Computed values

## Mg<sub>3</sub>Ru<sub>4</sub>Sb<sub>3</sub> (I4/mmm, no. 139)
r²SCAN results
volume of the unit cell: 357.8 Å³
number of atoms in the cell: 20
volume per atom: 17.89 Å³

## InN<sub>6</sub>Sc<sub>2</sub>Y<sub>3</sub> (C2/m, no. 12)
MACE-MPA-0+D3(BJ) (machine-learned potential) results
volume of the unit cell (24 atoms): 314.5 Å³
volume per atom: 13.10 Å³

## Zr3Pt2In3 (P-62m)
r²SCAN results
volume of the unit cell: 164.6 Å³
number of atoms in the cell: 8

## Al<sub>2</sub>BGaN<sub>4</sub> (P3m1, no. 156)
PET-OMAD-S (machine-learned potential) results
volume of the unit cell (8 atoms): 76.83 Å³

## AuCa<sub>2</sub>In<sub>4</sub>Ni (Amm2, no. 38)
HSE03 results
volume of the unit cell: 365.6 Å³
number of atoms in the cell: 16

## GaInSb<sub>2</sub> (P3m1, no. 156)
PBEsol results
volume of the unit cell: 125.4 Å³
number of formula units Z: 1
volume per atom: 31.36 Å³

## SrZrP2O8 (C2/m)
MACE-MPA-0 (machine-learned potential) results
volume of the unit cell (Z = 2): 352.5 Å³
volume per atom: 14.69 Å³

## BiS<sub>2</sub>Y<sub>4</sub> (Cmcm, no. 63)
r2SCAN+rVV10 results
volume of the unit cell: 699.4 Å³
number of formula units Z: 4
volume per atom: 24.98 Å³

## B33 HfPt
r²SCAN results
volume of the unit cell (Z = 4): 148.5 Å³

## CsK2Au3As2 (R-3m)
r2SCAN+rVV10 results
volume of the unit cell (hexagonal axes, 24 atoms): 673.4 Å³

## Li2MnBr4 (Cmmm)
SevenNet-l3i5 (machine-learned potential) results
volume of the unit cell: 342.7 Å³
number of formula units Z: 2

## Au<sub>3</sub>K<sub>2</sub>RbSb<sub>2</sub> (R-3m, no. 166)
r2SCAN+rVV10 results
volume of the unit cell (hexagonal axes): 722.4 Å³
number of formula units Z: 3
volume per atom: 30.10 Å³